Formula  Space group  Functional  Remark  Result
rhombohedral Al4N2PAs  R3m  DFT (PBEsol)  -  conventional cell volume (hexagonal axes) 369.3 Å³; number of formula units Z 3
rhombohedral nickel aluminate  R3m  r2SCAN+U  -  unit cell volume (hexagonal axes, 42 atoms) 394.4 Å³
AcCrTeO6  P312  r2SCAN+U  -  volume of the unit cell (Z = 1) 126.3 Å³; volume per atom 14.03 Å³
MnO  Cm  rigid-ion Morse (force field)  doubtful  conventional cell volume (Z = 6) 167.5 Å³
orthorhombic ZrTi5Fe6  Cmmm  DFT (r2SCAN)  -  volume of the unit cell 316.8 Å³; number of atoms in the cell 24; volume per atom 13.20 Å³
La3RuAl2O9  P4/mmm  PET-OMat-S (machine-learned potential)  -  volume of the conventional unit cell 173.6 Å³; number of formula units Z 1
karrooite (MgTi2O5)  Cmcm  hybrid DFT (HSE06)  -  volume of the conventional unit cell 360.6 Å³; number of atoms in the cell 32
trigonal MgCdHgSe3  P3m1  DFT (PBEsol)  -  volume of the unit cell (6 atoms) 166.8 Å³
Sr2HfSnO6  P4/mmm  DFT (PBE)  -  volume of the conventional unit cell (Z = 1) 140.4 Å³
triclinic Sr2In2Al2Te5Se3  P1  PET-MAD-S 1.6 (machine-learned potential)  -  unit cell volume 463.4 Å³; number of formula units Z 1
BaSr2CoO5  I4/mcm  r2SCAN+U  -  unit cell volume 553.0 Å³; number of atoms in the cell 36
CrVO4-type GaPO4  Cmcm  r2SCAN+D4  -  unit cell volume 244.1 Å³; number of atoms in the cell 24